According to r2SCAN meta-GGA, ZnUO4 [#65] has a distance to the next valence band of 0.45 eV.
According to r2SCAN+D3(BJ), KrF3 [#14] (external pressure of 1 GPa) has a longest distance from F to its first shell of neighbours of 1.898 Å and a change in volume of -5.545 %.
According to r2SCAN+rVV10, Na2Be4(B2O5)(BO3)2 [P1] has a formation energy of -2.73 eV/atom.
According to r2SCAN meta-GGA, 193Ir Mössbauer spectroscopy of Ba2InIrO6 [#12] has a mean isomer shift against Ir metal of -0.16 mm/s.
At the r2SCAN+rVV10 level, SrCa2SnS4 [#10] shows a bulk over shear modulus of 1.66, a longitudinal sound speed of 5.56 km/s, a transverse sound speed of 3.21 km/s, a mean sound speed of 3.56 km/s, a Debye temperature of 366 K and a minimum lattice thermal conductivity of 0.79 W/(m K).
At the r2SCAN+U+rVV10 shifted to the HSE06 gap level, RbTlMn2Br8 [#147] shows a calculated onset above band gap of 0.17 eV, an onset of direct absorption at 10 per μm of 2.20 eV, a direct absorption at 589 nm of 8.0 per μm and an efficiency of an ideal solar cell 0.5 μm thick by direct absorption of 23.9 %.
According to r2SCAN+U, CaIrO3-type NaCoF3 has a net magnetic moment of 0.00 μB/atom.
According to r2SCAN+rVV10, Ni5SbTe2 [#139] has a calculated layer band gap of 0.00 eV.
At the HSE06 hybrid DFT level, SrCaAuAg [Amm2] (remark: doubtful: it includes the strain energy of another functional's geometry) shows a formation energy of -0.50 eV/atom.
According to r2SCAN meta-GGA, Y6Ge3SeS2 [#12] has a permittivity at 633 nm (ε1) of 4.6 and a permittivity at 633 nm (ε2) of 9.9.
According to r2SCAN+rVV10, CsKCdCl4 [#11] has a nearest neighbours (Cd–Cl) of 2.44 Å, a nearest neighbours (K–Cl) of 3.12 Å and a nearest neighbours (Cs–Cl) of 3.36 Å.
At the r2SCAN meta-GGA level, Co3FeN4 [I-42m] shows a volume of 9.5 Å³/atom.